Simulation summary

distorted 1T-NbTe2 by DFT (r2SCAN) -> shear modulus of elasticity 20 GPa, elastic modulus 50 GPa
Sr3Ti3O8 (C2/m) by DFT (r2SCAN) (remark: the magnetic order is undecided) -> maximum local magnetic moment 0.35 Bohr magnetons, magnetisation μ0M 0.13 T, absolute value of the spin polarization at EF 80 %, energy of the lowest non-ferromagnetic order relative to the ferromagnetic state 4 meV per magnetic atom